Simulation summary

Within r2SCAN, tetragonal BaAuZn2P (I4mm, No. 107) is found to have an unscreened Drude plasma energy of 4.11 eV, a lowest of the three principal unscreened plasma energies of 1.88 eV, a lowest plasmon excitation energy of 12.34 eV, a solar absorptance at zero transmittance of 53 %, a daylight transmittance of a 10 nm film of 29 % and a hyperbolic spectral bandwidth Δ(ħω) of 0.77 eV.
hexagonal BaRh2Ga9 (P6/mmm, No. 191) was studied in r2SCAN, where its unscreened Drude plasma energy equals 3.26 eV, its lowest of the three principal unscreened plasma energies equals 3.01 eV, its lowest plasmon excitation energy equals 13.70 eV, its Q_LSP (−ε′/ε″) at 633 nm equals 0.20, its solar absorptance at zero transmittance equals 40 % and its daylight transmittance of a 10 nm film equals 14 %.
Within r2SCAN, ThSi2-type yttrium disilicide is found to have an unscreened Drude plasma energy of 5.61 eV, a lowest of the three principal unscreened plasma energies of 5.19 eV, a lowest plasmon excitation energy of 15.90 eV, a Q_LSP (−ε′/ε″) at 633 nm of 0.57, a solar absorptance at zero transmittance of 32 % and a daylight transmittance of a 10 nm film of 22 %.
monoclinic MgAgAl3 (P21/m, No. 11) was studied in r2SCAN, where its unscreened Drude plasma energy equals 5.88 eV, its lowest of the three principal unscreened plasma energies equals 5.57 eV, its lowest plasmon excitation energy equals 13.43 eV, its Q_LSP (−ε′/ε″) at 633 nm equals 0.80, its solar absorptance at zero transmittance equals 22 % and its daylight transmittance of a 10 nm film equals 12 %.
Within r2SCAN, tetragonal YHfNi2 (P4/mmm, No. 123) is found to have an unscreened Drude plasma energy of 4.97 eV, a lowest of the three principal unscreened plasma energies of 3.93 eV, a lowest plasmon excitation energy of 13.57 eV, a solar absorptance at zero transmittance of 43 %, a daylight transmittance of a 10 nm film of 36 % and a hyperbolic spectral bandwidth Δ(ħω) of 0.00 eV.
cubic Er4Rh7Sb6 (Im-3m, No. 229) was studied in r2SCAN, where its unscreened Drude plasma energy equals 2.56 eV, its lowest plasmon excitation energy equals 15.91 eV, its solar absorptance at zero transmittance equals 48 %, its daylight transmittance of a 10 nm film equals 26 % and its average imaginary part of the interband relative permittivity (800–2500 nm) equals 30.
Measurements on TiSi2 (Fddd) find a plasma energy of 4.2 eV (optical). orthorhombic TiSi2 (titanium disilicide) (Pnma, No. 62) was studied in r2SCAN, where its unscreened Drude plasma energy equals 2.17 eV, its lowest of the three principal unscreened plasma energies equals 2.08 eV, its lowest plasmon excitation energy equals 18.99 eV, its solar absorptance at zero transmittance equals 44 %, its daylight transmittance of a 10 nm film equals 18 % and its hyperbolic spectral bandwidth Δ(ħω) equals 0.00 eV.
tetragonal Co2VSi (P4/mmm, No. 123) was studied in r2SCAN, where its unscreened Drude plasma energy equals 4.28 eV, its lowest of the three principal unscreened plasma energies equals 4.15 eV, its lowest plasmon excitation energy equals 21.53 eV, its solar absorptance at zero transmittance equals 43 %, its daylight transmittance of a 10 nm film equals 15 % and its hyperbolic spectral bandwidth Δ(ħω) equals 0.00 eV.
tetragonal Sr2MgPt3Sn4 (P-4m2, No. 115) was studied in r2SCAN, where its unscreened Drude plasma energy equals 4.79 eV, its lowest of the three principal unscreened plasma energies equals 4.13 eV, its lowest plasmon excitation energy equals 12.43 eV, its Q_LSP (−ε′/ε″) at 633 nm equals 0.56, its solar absorptance at zero transmittance equals 40 % and its daylight transmittance of a 10 nm film equals 43 %.
Within r2SCAN, ZrCd3 (Pm-3m) is found to have an unscreened Drude plasma energy of 3.59 eV, a lowest plasmon excitation energy of 10.34 eV, a solar absorptance at zero transmittance of 48 %, a daylight transmittance of a 10 nm film of 38 % and an average imaginary part of the interband relative permittivity (800–2500 nm) of 26.
Within r2SCAN, orthorhombic Ti2NbAl3 (Cmmm, No. 65) is found to have an unscreened Drude plasma energy of 4.83 eV, a lowest of the three principal unscreened plasma energies of 4.57 eV, a lowest plasmon excitation energy of 16.33 eV, a solar absorptance at zero transmittance of 42 %, a daylight transmittance of a 10 nm film of 26 % and a hyperbolic spectral bandwidth Δ(ħω) of 0.00 eV.
La2Pd4In5 (Fmmm) was studied in r2SCAN, where its unscreened Drude plasma energy equals 3.53 eV, its lowest of the three principal unscreened plasma energies equals 2.64 eV, its lowest plasmon excitation energy equals 11.50 eV, its Q_LSP (−ε′/ε″) at 633 nm equals 0.30, its solar absorptance at zero transmittance equals 42 % and its daylight transmittance of a 10 nm film equals 34 %.
tetragonal SrPdGe (I41md, No. 109) was studied in r2SCAN, where its unscreened Drude plasma energy equals 2.81 eV, its lowest of the three principal unscreened plasma energies equals 2.75 eV, its lowest plasmon excitation energy equals 12.48 eV, its Q_LSP (−ε′/ε″) at 633 nm equals 0.29 and its solar absorptance at zero transmittance equals 45 %.
Within r2SCAN, Ag7Al3 (C2/m) is found to have an unscreened Drude plasma energy of 7.64 eV, a lowest of the three principal unscreened plasma energies of 7.04 eV, a lowest plasmon excitation energy of 9.18 eV, a Q_LSP (−ε′/ε″) at 633 nm of 0.91, a solar absorptance at zero transmittance of 22 % and a daylight transmittance of a 10 nm film of 28 %.
Within r2SCAN, cubic Sc2AgSn (Fm-3m, No. 225) is found to have an unscreened Drude plasma energy of 2.88 eV, a lowest plasmon excitation energy of 13.16 eV, a Q_LSP (−ε′/ε″) at 633 nm of 0.03, a solar absorptance at zero transmittance of 49 %, a daylight transmittance of a 10 nm film of 34 % and an average imaginary part of the interband relative permittivity (800–2500 nm) of 27.
Within r2SCAN, Mg4Pd5Zn (P4/mmm) is found to have an unscreened Drude plasma energy of 6.60 eV, a lowest of the three principal unscreened plasma energies of 6.23 eV, a lowest plasmon excitation energy of 13.58 eV, a Q_LSP (−ε′/ε″) at 633 nm of 0.91, a solar absorptance at zero transmittance of 28 % and a daylight transmittance of a 10 nm film of 40 %.
monoclinic LaAg2Sn2 (P21/m, No. 11) was studied in r2SCAN, where its unscreened Drude plasma energy equals 3.52 eV, its lowest of the three principal unscreened plasma energies equals 3.00 eV, its lowest plasmon excitation energy equals 12.10 eV, its Q_LSP (−ε′/ε″) at 633 nm equals 0.02, its solar absorptance at zero transmittance equals 43 % and its daylight transmittance of a 10 nm film equals 24 %.
trigonal LaMgNi2Ge2 (P-3m1, No. 164) was studied in r2SCAN, where its unscreened Drude plasma energy equals 4.45 eV, its lowest of the three principal unscreened plasma energies equals 3.65 eV, its lowest plasmon excitation energy equals 14.70 eV, its solar absorptance at zero transmittance equals 47 %, its daylight transmittance of a 10 nm film equals 39 % and its hyperbolic spectral bandwidth Δ(ħω) equals 0.00 eV.
rhombohedral YMg2Au4Zn (R-3m, No. 166) was studied in r2SCAN, where its unscreened Drude plasma energy equals 5.83 eV, its lowest of the three principal unscreened plasma energies equals 5.46 eV, its lowest plasmon excitation energy equals 9.91 eV, its Q_LSP (−ε′/ε″) at 633 nm equals 0.67, its solar absorptance at zero transmittance equals 29 % and its daylight transmittance of a 10 nm film equals 26 %.
Sc2NiRh (P4/mmm) was studied in r2SCAN, where its unscreened Drude plasma energy equals 5.71 eV, its lowest of the three principal unscreened plasma energies equals 5.10 eV, its lowest plasmon excitation energy equals 12.57 eV, its Q_LSP (−ε′/ε″) at 633 nm equals 0.39, its solar absorptance at zero transmittance equals 41 % and its daylight transmittance of a 10 nm film equals 50 %.
Within r2SCAN, orthorhombic SrCaCu10 (Pmmm, No. 47) is found to have an unscreened Drude plasma energy of 5.76 eV, a lowest of the three principal unscreened plasma energies of 4.71 eV, a lowest plasmon excitation energy of 7.42 eV, a Q_LSP (−ε′/ε″) at 633 nm of 0.88, a solar absorptance at zero transmittance of 28 % and a daylight transmittance of a 10 nm film of 38 %.
tetragonal BaCa2Bi2O7 (I4/mmm, No. 139) was studied in r2SCAN, where its unscreened Drude plasma energy equals 3.07 eV, its lowest of the three principal unscreened plasma energies equals 0.12 eV, its lowest plasmon excitation energy equals 1.62 eV, its threshold photon energy ħω_ib for interband absorption equals 2.08 eV, its spectral width of the transmission window above the plasmon equals 0.47 eV and its solar absorptance at zero transmittance equals 62 %.
Within r2SCAN, orthorhombic Dy3Pd2Ga9 (Immm, No. 71) is found to have an unscreened Drude plasma energy of 2.87 eV, a lowest of the three principal unscreened plasma energies of 2.59 eV, a lowest plasmon excitation energy of 14.64 eV, a solar absorptance at zero transmittance of 40 %, a daylight transmittance of a 10 nm film of 14 % and a hyperbolic spectral bandwidth Δ(ħω) of 0.00 eV.
Within r2SCAN, La4Au (I4/m) is found to have an unscreened Drude plasma energy of 2.92 eV, a lowest plasmon excitation energy of 10.61 eV, a Q_LSP (−ε′/ε″) at 633 nm of 0.52, a solar absorptance at zero transmittance of 34 %, a daylight transmittance of a 10 nm film of 23 % and a hyperbolic spectral bandwidth Δ(ħω) of 0.00 eV.
Within r2SCAN, orthorhombic Zr6NbAu5 (Cmmm, No. 65) is found to have an unscreened Drude plasma energy of 3.60 eV, a lowest of the three principal unscreened plasma energies of 3.30 eV, a lowest plasmon excitation energy of 13.54 eV, a Q_LSP (−ε′/ε″) at 633 nm of 0.35, a solar absorptance at zero transmittance of 38 % and a daylight transmittance of a 10 nm film of 30 %.
monoclinic Y6SiP2S3 (C2/m, No. 12) was studied in r2SCAN, where its unscreened Drude plasma energy equals 4.33 eV, its lowest of the three principal unscreened plasma energies equals 4.18 eV, its lowest plasmon excitation energy equals 16.91 eV, its solar absorptance at zero transmittance equals 61 %, its daylight transmittance of a 10 nm film equals 57 % and its hyperbolic spectral bandwidth Δ(ħω) equals 0.00 eV.
Within r2SCAN, NdPt4In (F-43m) is found to have an unscreened Drude plasma energy of 3.47 eV, a solar absorptance at zero transmittance of 42 %, a daylight transmittance of a 10 nm film of 15 % and an average imaginary part of the interband relative permittivity (800–2500 nm) of 39.
Within r2SCAN, orthorhombic Mg2ZnGa3 (Fmmm, No. 69) is found to have an unscreened Drude plasma energy of 7.29 eV, a lowest of the three principal unscreened plasma energies of 6.90 eV, a lowest plasmon excitation energy of 13.36 eV, a Q_LSP (−ε′/ε″) at 633 nm of 0.33, a solar absorptance at zero transmittance of 21 % and a daylight transmittance of a 10 nm film of 9 %.
trigonal Pd4Cu3As2 (P-3m1, No. 164) was studied in r2SCAN, where its unscreened Drude plasma energy equals 5.34 eV, its lowest of the three principal unscreened plasma energies equals 3.43 eV, its lowest plasmon excitation energy equals 12.99 eV, its Q_LSP (−ε′/ε″) at 633 nm equals 0.16, its solar absorptance at zero transmittance equals 38 % and its daylight transmittance of a 10 nm film equals 29 %.
Within r2SCAN, cubic Y4Ru3 (I-43m, No. 217) is found to have an unscreened Drude plasma energy of 4.51 eV, a lowest plasmon excitation energy of 11.55 eV, a solar absorptance at zero transmittance of 45 %, a daylight transmittance of a 10 nm film of 27 % and an average imaginary part of the interband relative permittivity (800–2500 nm) of 24.
Hf2ZrCoCu2Al3 (Amm2) was studied in r2SCAN, where its unscreened Drude plasma energy equals 2.85 eV, its lowest of the three principal unscreened plasma energies equals 2.44 eV, its lowest plasmon excitation energy equals 16.40 eV, its Q_LSP (−ε′/ε″) at 633 nm equals 0.02, its solar absorptance at zero transmittance equals 45 % and its daylight transmittance of a 10 nm film equals 24 %.
rhombohedral La6RuRhPt2 (R3, No. 146) was studied in r2SCAN, where its unscreened Drude plasma energy equals 2.26 eV, its lowest plasmon excitation energy equals 10.62 eV, its Q_LSP (−ε′/ε″) at 633 nm equals 0.00, its solar absorptance at zero transmittance equals 46 %, its daylight transmittance of a 10 nm film equals 28 % and its hyperbolic spectral bandwidth Δ(ħω) equals 0.00 eV.